r²SCAN gives a v_Mg (q = 0) center in maricite-type AgMgVO4 (Mg-rich) an unrelaxed formation energy E_f of 9.24 eV. r2SCAN+SOC gives Co2CrSi (Fm-3m) an orbital contribution to the Co magnetic moment with spins oriented along the a axis of 0.020 μ_B and an orbital contribution to the Cr magnetic moment with spins oriented along the a axis of -0.012 μ_B. r²SCAN gives C15 ScCo2 (1 0 0) (outermost layer half a plane of Co, subsurface Sc) a workfunction of 3.67 eV. r²SCAN predicts that Na4Bi3InS8 (R-3m) has an effective mass of holes in the a–b plane of 1.4 m₀ and a hole effective mass along [001] of 6.0 m₀. r²SCAN gives RbTlGeO3 (P-1) a Rb 4p orbital occupancy per atom of 5.9, an occupied Rb 4p band center relative to the valence band maximum of -9.77 eV, a Tl 6s orbital occupancy per atom of 1.7, an occupied Tl 6s band center relative to the valence band maximum of -3.19 eV, a Tl 6p orbital occupancy per atom of 0.7 and an occupied Tl 6p band center relative to the valence band maximum of -2.01 eV. r2SCAN with HSE06's shift predicts that Ge17Sb49Te34 glass (remark: a learned potential made the glass) has a refractive index at 1550 nm of 5.577. HSE gives SnW(PO4)2 (C2/m) a calculated electronic band gap of 1.82 eV. r²SCAN predicts that TaRuPtCu (F-43m) has an unscreened plasma frequency of 2.76 eV, an RMS Fermi velocity of 5.80 ×10⁵ m/s and a ρλ of 40.2 ×10⁻¹⁶ Ω m². HSE predicts that LiSmS2 (Fd-3m) has a net magnetization of 1.25 Bohr magnetons per atom. HSEsol+SOC gives La4Au3Ag (Pmm2) a DOS within ~0.2 eV of EF of 0.542 states/eV per atom. HSE predicts that the (100) surface of Cu2CdSiSe2S2 (C2) (ending in half a plane of Cu over SeS, from the bulk band edges) has a VBM depth below vacuum of 5.45 eV. r2SCAN+rVV10 gives cubic YN(100) covered by 3C-Ag(111) a shortest nearest-neighbor distance across the interface of 2.47 Å and an interfacial dipole energy of 1.68 eV.